DFT results

Crystal	Space group	Functional	μ_0M (r2SCAN) [T]	Self-consistent r2SCAN anisotropy field [T]	Theoretical limit of the maximum energy product (self-consistent r2SCAN) [kJ/m³]	Hardness parameter κ from self-consistent r2SCAN calculations
Fe$_{5}$SiB$_{2}$	I4/mcm, no. 140	DFT (r2SCAN)	1.67	-0.7	0	0.00